compound & space group & system & method & remark & result \\
\hline
Zn₂Ge₂AsP₃ & C2, monoclinic & - & r2SCAN & signs depend on the cell's orientation & clamped-ion electro-optic coefficient r12 -2.61 pm/V; clamped-ion electro-optic coefficient r61 -2.67 pm/V; clamped-ion electro-optic coefficient r32 2.44 pm/V; clamped-ion electro-optic coefficient r43 2.45 pm/V; clamped-ion electro-optic coefficient r41 2.13 pm/V; clamped-ion electro-optic coefficient r52 2.06 pm/V \\
Ag₃CuCl₈ & C2/m, monoclinic & - & HSE06 & - & magnitude of the largest Cu magnetic moment within atomic spheres 0.66 μ_B; magnitude of the largest Ag magnetic moment within atomic spheres 0.41 μ_B; magnitude of the largest Cl magnetic moment within atomic spheres 0.24 μ_B \\
rock-salt yttrium(III) phosphide & Fm3̄m, cubic & conduction electrons & r²SCAN with spin–orbit coupling & The undoped crystal's own electrons and holes change the coefficient by 10 μV/K or more up to 10²⁰ per cm³ at 300 K, up to 10²⁰ at 600 K and up to 10²⁰ at 900 K, and the second set's often at heavier doping and lower temperature too. Those values hang on the overlap, and on giving electrons and holes the same relaxation time. r2SCAN can close a real gap. HSE06 gives these bands no gap & thermopower S with 1e+18 carriers/cm³ at 600 K -12 μV K⁻¹; thermopower S with 1e+19 carriers/cm³ at 600 K -12 μV K⁻¹; thermopower S with 1e+20 carriers/cm³ at 600 K -16 μV K⁻¹; thermopower S with 1e+21 carriers/cm³ at 600 K -33 μV K⁻¹ \\
YbCuBi & P63mc & - & r2SCAN & - & average Bader charge of Yb 1.33 e; average Bader charge of Cu -0.34 e; average Bader charge of Bi -0.99 e \\
Sc₂Mg₂Hf & I4/mmm, tetragonal & - & r2SCAN & - & mass density 4.54 g/cm³; ΔE vs. competing phases 0 meV per atom; total density of states (TDOS) at E_F 0.73 per eV per atom \\
Ag6BiPS6 & R3 & - & rSCAN & - & formation enthalpy -0.2 eV per atom \\
CoCu₃Ga₆ & P3m1, trigonal & - & revTPSS & - & calculated electronic band gap 0.0 eV \\
Pd₂Cu₅Au₂ & C2/m, monoclinic & - & r2SCAN & - & number of electrons in occupied 4d states per Pd atom 9.5; centroid of the occupied Pd 4d PDOS (E_F = 0) -2.66 eV; number of electrons in occupied 3d states per Cu atom 9.8; centroid of the occupied Cu 3d PDOS (E_F = 0) -2.51 eV; number of electrons in occupied 5d states per Au atom 9.7; centroid of the occupied Au 5d PDOS (E_F = 0) -4.76 eV \\